Formula	Space group	Theory	Remark	Electronic heat capacity coefficient γ [mJ/(mol K²)]
hexagonal MnIr3	P6_3/mmc	PBEsol+DMFT	not the ground state	19.972